DFT results

formula  symmetry  functional  remark  result
BaMgBi2  I4/mmm  r²SCAN+rVV10  -  unit cell volume (16 atoms) 543.4 Å³
TlAgS  P63/mmc  r²SCAN  -  volume of the conventional unit cell 146.5 Å³; number of atoms in the cell 6
dipotassium tungstate (K2WO4)  C2/m  GGA-PBE  -  cell volume (28 atoms) 541.2 Å³
La2Mg5Ag5  Pmmm  r²SCAN  -  cell volume V (Z = 1) 271.1 Å³
PuP4O12  C2/m  r²SCAN+U  -  cell volume 894.9 Å³; number of formula units Z 4
Co4InAs3  Imm2  r²SCAN+rVV10  -  unit-cell volume 221.8 Å³; number of atoms in the cell 16; volume per atom 13.86 Å³
Cs3Tl2InO6  C2/m  LDA  -  cell volume V 415.0 Å³; number of atoms in the cell 24
w-boron arsenide  -  GFN1-xTB (tight binding)  -  conventional cell volume 52.26 Å³; number of atoms in the cell 4; volume per atom 13.06 Å³
RuPdNiSi6  P3m1  RPBE  -  cell volume (Z = 1) 136.4 Å³
Zr3Pt4Sb2As2  I-42m  MACE-MPA-0 (machine-learned potential)  -  conventional cell volume (22 atoms) 489.2 Å³
PdF4  Fdd2  HSE03  doubtful  cell volume V 524.1 Å³; number of atoms in the cell 40
Sc8As2Se5S  Immm  GGA-PBEsol  -  volume of the conventional unit cell 622.2 Å³; number of formula units Z 2; volume per atom 19.44 Å³
Ag3Ga  Pm-3m  GGA-PBEsol  -  volume of the conventional unit cell (Z = 1) 65.50 Å³
Zr3Ru2Si4  C2/m  GGA-PBEsol  -  volume of the conventional unit cell (Z = 2) 290.3 Å³
Nd2As3Se2  C2/m  r²SCAN+rVV10  -  volume of the unit cell 674.2 Å³; number of atoms in the cell 28
MoTeO6  P-1  r²SCAN+U  -  unit-cell volume 386.2 Å³; number of atoms in the cell 32